crystal; symmetry; case; functional; result
IrTe6I3; R-3c, no. 167; for T = 300 K; r2SCAN+rVV10; "median speed (heat carriers along the worst direction) 0.80 km/s; median lifetime (heat carriers along the worst direction) 24 ps"
Y2CuZnAs2O2; P-4m2, no. 115; for T = 600 K; DFT-r2SCAN; "median speed (heat carriers along the worst direction) 1.7 km/s; median lifetime (heat carriers along the worst direction) 14 ps"
CrP2Se6; R3, no. 146; for T = 300 K; r2SCAN+rVV10; "median speed (heat carriers along the worst direction) 1.2 km/s; median lifetime (heat carriers along the worst direction) 38 ps"
WRu3; P-6m2; at 600 K; DFT-r2SCAN; "median speed (heat carriers along the best direction) 1.7 km/s; median lifetime (heat carriers along the best direction) 5.8 ps"
α-Zr2N2S; -; for T = 300 K; DFT-r2SCAN; "median speed (heat carriers along the best direction) 2.5 km/s; median lifetime (heat carriers along the best direction) 8.7 ps"
Sc2OSe2; C2/m, no. 12; for T = 600 K; DFT-r2SCAN; "median speed (heat carriers along the worst direction) 2.1 km/s; median lifetime (heat carriers along the worst direction) 8.9 ps"
SrScO(BO3); Pnma, no. 62; for T = 300 K; DFT-r2SCAN; "median speed (heat carriers along the best direction) 2.6 km/s; median lifetime (heat carriers along the best direction) 6.1 ps"
ZnMnSi2O6; C2/c, no. 15; for T = 600 K; r2SCAN+U; "median speed (heat carriers along the worst direction) 2.6 km/s; median lifetime (heat carriers along the worst direction) 4.2 ps"
Ca2PdO4; Pbam; at 600 K; DFT-r2SCAN; "median speed (heat carriers along the best direction) 3.0 km/s; median lifetime (heat carriers along the best direction) 2.5 ps"
WSe2; P6_3mc, no. 186; for T = 300 K; r2SCAN+rVV10; "median speed (heat carriers along the best direction) 2.3 km/s; median lifetime (heat carriers along the best direction) 49 ps"
W3MoSe8; P-6m2, no. 187; for T = 600 K; r2SCAN+rVV10; "median speed (heat carriers along the worst direction) 1.3 km/s; median lifetime (heat carriers along the worst direction) 98 ps"
KLuO2; R-3m, no. 166; for T = 600 K; DFT-r2SCAN; "median speed (heat carriers along the worst direction) 2.2 km/s; median lifetime (heat carriers along the worst direction) 6.9 ps"